r2SCAN gives CdGeAsP (I212121) a largest longitudinal e of 0.03 C/m², a largest longitudinal d of 0.3 pC/N, a largest shear d of 2.5 pC/N, a size of hydrostatic d of 0.0 pC/N, a largest longitudinal g of 2.0 mV m/N and a largest thickness coupling k2 of 0.0 %.
r2SCAN+rVV10 and r2SCAN predicts that CuAlTe2 (Pm) has a largest longitudinal e of 0.19 C/m², a size of hydrostatic d of 0.8 pC/N and a largest thickness coupling k2 of 0.7 %.
r2SCAN gives MgPdO3 (R3c) a largest longitudinal e of 0.44 C/m², a largest longitudinal d of 3.4 pC/N, a largest shear d of 5.0 pC/N, a size of hydrostatic d of 0.2 pC/N, a largest longitudinal g of 23.8 mV m/N and a largest thickness coupling k2 of 0.4 %.